Within PET-OMat-S (machine-learned potential), HfTi2C (space group Cmmm) is found to have a unit-cell volume (8 atoms) of 126.0 Å³.